With r2SCAN meta-GGA, we obtain for Hf2TaW3 (P63/mmc) a bulk modulus B of 212 GPa.
With DFT (PBEsol), we obtain for Cu2NiSn (P4/nmm) a bulk modulus B of 150 GPa.
Calculations on Al6Sr4O12Te (I-43m) with r2SCAN meta-GGA yield a bulk modulus B of 87 GPa.
Calculations on Sr2Zn3Ga4Al (P-4m2) with r2SCAN meta-GGA yield a bulk modulus B of 60 GPa.
Calculations on Sc2PtSi (P21/m) with r2SCAN meta-GGA yield a bulk modulus B of 113 GPa.
With r2SCAN meta-GGA, we obtain for V2Ni3Pd2 (C2/m) a bulk modulus B of 211 GPa.
With r2SCAN meta-GGA, we obtain for NbNaS6 (Cc) a bulk modulus B of 24 GPa.
Calculations on MnSb2 (I4/mcm) with PET-OMat-S (machine-learned potential) yield a bulk modulus B of 26 GPa.
With r2SCAN meta-GGA, we obtain for AlZnRh2Co2Ti2 (P-4m2) a bulk modulus B of 186 GPa.
Calculations on SnScBa2O6 (Fm-3m) with DFT-LDA yield a bulk modulus B of 152 GPa.
Calculations on Mn4AsPo3 (P-6m2) with r2SCAN meta-GGA yield a bulk modulus B of 53 GPa.
With r2SCAN meta-GGA, we obtain for Zn5PtRh4 (P4/mmm) a bulk modulus B of 198 GPa.
Calculations on Ag2Zr3B4 (R-3m) with r2SCAN meta-GGA yield a bulk modulus B of 147 GPa.
With r2SCAN meta-GGA, we obtain for Hf3AlC (Cmcm) a bulk modulus B of 151 GPa.
Calculations on MgCaSe2 (C2/m) with MACE-MPA-0 (machine-learned potential) yield a bulk modulus B of 41 GPa.
With PET-MAD-S 1.6 (machine-learned potential), we obtain for Al5Ti4Ru (P4/mmm) a bulk modulus B of 120 GPa.
With r2SCAN meta-GGA, we obtain for Zn8GaGe7N16 (P1) a bulk modulus B of 183 GPa.
With r2SCAN+U, we obtain for CaV3O8 (P21/m) a bulk modulus B of 82 GPa.
With r2SCAN meta-GGA, we obtain for IrNa6O6 (R-3) a bulk modulus B of 49 GPa.
With r2SCAN+U, we obtain for AlFeO3 (R-3) a bulk modulus B of 233 GPa.
Calculations on CuEuO2 (R-3m) with r2SCAN meta-GGA yield a bulk modulus B of 107 GPa.
Calculations on ordered InAs0.75P0.25 (Pmm2) with r2SCAN+rVV10 yield a bulk modulus B of 63 GPa.
With r2SCAN+rVV10, we obtain for C4H14N2O6P2Zn2 (P21/c) a bulk modulus B of 24 GPa.
Calculations on YAgSe2O8 (R-3) with r2SCAN meta-GGA yield a bulk modulus B of 38 GPa.
With r2SCAN meta-GGA, we obtain for TiSiSb (P4/nmm) a bulk modulus B of 117 GPa.
Calculations on Sc3Si2Se (Pmmn) with r2SCAN meta-GGA yield a bulk modulus B of 97 GPa.
Calculations on molybdomenite (PbSeO3) with r2SCAN meta-GGA yield a bulk modulus B of 45 GPa.
With rVV10, we obtain for C5H4Cl2OS2 (C2/c) a bulk modulus B of 14 GPa.
Calculations on TaScN2 (R-3m) with r2SCAN meta-GGA yield a bulk modulus B of 281 GPa.
With PET-MAD-S 1.6 (machine-learned potential), we obtain for RaBa5As3I3 (Cm) a bulk modulus B of 25 GPa.
With vdW-DF, we obtain for RhAlF6 (R-3) a bulk modulus B of 57 GPa.
With r2SCAN meta-GGA, we obtain for In2Cu2Se3S (C2) a bulk modulus B of 64 GPa.